[r²SCAN+rVV10] C9H8N2S (space group P4_3): EFG tensor eigenvalue Vzz for S = 17.1 ×10²¹ V/m², ηQ(S) = 0.75, S NQCC (absolute value) = 28.6 MHz, highest nuclear quadrupole resonance frequency of sulfur = 15.6 MHz
[PBEsol+DMFT] CaNi2Sb2 (space group P4/nmm): max. long-lived d moment (PM state) = 0.085 μ_B, largest instantaneous d-shell moment m_inst = 0.942 μ_B, quasiparticle mass enhancement factor m*/mb = 1.267
[DFT-HSE06] Br2I2K2Mn (space group C2/m): calculated minimum direct energy gap = 4.30 eV, calculated band gap including spin-orbit coupling = 4.04 eV
[DFT-r2SCAN] AlInMgY (space group Pmmm): PDOS(EF) of yttrium 4d orbitals per eV per atom of Y = 0.55, PDOS(EF) of indium 5s orbitals per eV per atom of In = 0.020, PDOS(EF) of indium 5p orbitals per eV per atom of In = 0.22, PDOS(EF) of aluminum 3p orbitals per eV per atom of Al = 0.21
[r²SCAN+rVV10] Cs2O3Pb2 (space group R-3m): ΔEf = -1.4 eV atom⁻¹
[optB86b-vdW] AuLaPdSn2 (space group P4/nmm), +1.5% strain along [110], no Poisson relaxation: density of states within about 0.2 eV of the Fermi energy = 0.433 states/eV per atom
[HSE06+D3(BJ)] Se10Sn2TiZr2 (space group P3m1): calculated largest energy gap near the Fermi level = 0.776 eV, calculated E_LUMO − E_HOMO = 0.776 eV
[DFT-r2SCAN] AmBa2O6Ti (space group Fm-3m): largest local spin moment inside an integration sphere = 4.52 μ_B
[DFT-r2SCAN] InGaZnO4 (space group P2/m), Al on Ga's site next to Sn on Ga's site, an ordered alloy: E_bind ((Al_Ga–Sn_Ga)⁺ formed from Al_Ga⁰ + Sn_Ga⁺, positive = bound) = 0.02 eV
[DFT-r2SCAN] GeNb5Ru6 (space group Immm): DOS at the Fermi level = 0.76 per eV per atom
[DFT-r2SCAN] HfCo2SiB (space group I4mm): B NQCC (absolute value) = 0.302 MHz, highest nuclear quadrupole resonance frequency of boron = 0.151 MHz
[DFT-r2SCAN] Ba3CaGe2O8 (space group P-3m1): ΔE_hull = 0.0 meV atom⁻¹, atomisation energy per atom = 5.51 eV atom⁻¹, D_calc = 5.34 g/cm^3
[r²SCAN with HSE06 band edges] alpha-La2O9W2, substitutional vanadium impurity at the W site, Wyckoff position 2i (0.34, 0.35, 0.8), at the chemical potential limit that most favours the defect: E_f(q = 0, EF = E_VBM) = 1.70 eV, E_f(q = -1, EF = E_VBM) = 3.08 eV, E_f(q = -2, EF = E_VBM) = 6.68 eV
[MACE-MPA-0 (machine-learned potential)] CaAgZnSi2 (space group I-4m2): ΔEf = -0.3 eV atom⁻¹
[HSE12s] CuIrS2 (space group R-3m), (11-20) facet, 14.3 Å thick film: calculated energy gap = 1.2 eV
[DFT-r2SCAN] aluminium vanadate (space group Cmcm), at T = 300 K: single-grain lattice thermal conductivity κl (a axis, 100 nm grain) = 15 W/(m·K), κL ∥ b (within one 100 nm grain) = 13 W/(m·K), phonon thermal conductivity in the c direction inside one 100 nm grain = 14 W/(m·K)
[DFT-r2SCAN] Mg3Zn (space group Cmcm): C44 = 33.1 GPa, C55 = 29.9 GPa, C66 = 26.0 GPa
[DFT-r2SCAN] O7Ru2Sr2 (space group Fd-3m): magnetization = 0.014 T, Fermi-level spin polarization = -61 %
[DFT-r2SCAN] La6Mg4Pd13 (space group Im-3m): bare intraband plasma frequency ħω_p = 2.70 eV, first (lowest) plasmon energy = 10.18 eV, solar absorptance of an opaque sample = 46 %, daylight transmittance of a 10 nm film = 27 %, average interband ε₂ between 800 and 2500 nm = 33
[DFT-HSE06] sapphire (aluminum oxide), substitutional Si impurity at the Al site complexed with an Al vacancy (Si_Al–V_Al) (remark: Si_Al–v_Al(+3) can rearrange into a lower defect; the host may rearrange around Si_Al–v_Al(+3); Si_Al–v_Al can rearrange into a lower defect): total magnetisation (charge state +3) = 3 μ_B
[r²SCAN+rVV10] C3H10Cl2N2Pt (space group Pbcm): ΔEf = -0.4 eV atom⁻¹
[DFT-r2SCAN] AlPd2Sc4Zn (space group R-3m): absorption cross section per particle volume (C_abs/V) for a small sphere immersed in water, 400 to 700 nm = 21 μm²/μm³, absorption cross section per particle volume (C_abs/V) for a small sphere immersed in water, 700 to 1350 nm = 11 μm²/μm³
[DFT-r2SCAN] Ca2PtCu3Ga4 (space group P-4m2): absorption cross section per particle volume (C_abs/V) for a small sphere immersed in water, 400 to 700 nm = 28 μm²/μm³, absorption cross section per particle volume (C_abs/V) for a small sphere immersed in water, 700 to 1350 nm = 3.5 μm²/μm³
[DFT (LDA)] Hf3Zr (space group P-6m2): cell volume per atom = 21 Å³ per atom
[r²SCAN with independent particles and HSE06's gap, at long wavelengths] InS3Si (space group P-31m), gap: HSE06, wavelength: 589, thickness: 500: n(0) (IPA) = 2.34, Δn(ω→0) in the IPA = 0.256
[HSE06+BSE] AcO6ScTe (space group P312): Eb (lowest direct exciton) = 0.741 eV, real part of the complex refractive index at 589 nm with excitonic effects = 1.960
[DFT-r2SCAN] CuNiPdSn (space group I-4m2), 119Sn nuclear gamma resonance (NGR) spectrum: chemical isomer shift of tin relative to SnO2 or CaSnO3 = 1.39 mm/s, Sn quadrupole splitting = 0.44 mm/s, EFG tensor eigenvalue Vzz for Sn = -5.36 ×10²¹ V/m², ηQ(Sn) = 0.00
[SCAN+rVV10] Fr4RbBr5 (space group Immm), (100) surface, 7.7 Å film: surface electron affinity = 1.6 eV
[r²SCAN with the coupling to phonons] In3S4 (space group Fd-3m): γ (r2SCAN, with SOC correction if any) = 12.93 mJ/(mol K²)
[DFT-PBEsol] orthorhombic zinc tin nitride (space group Pna2_1), (010) facet, 10.1 Å thick film: surface electron affinity = 5.1 eV
[r²SCAN with HSE06 band edges] Mg2N3V (space group Cmc2_1), substitutional Dy impurity at the Mg site (Dy_Mg), growth conditions most conducive to defect formation (remark: further charges may be stable): formation energy with the Fermi level at midgap = 0.02 eV
[r²SCAN+U] K2N6NiO12Sr (space group Fm-3): me* = 7.60 m_e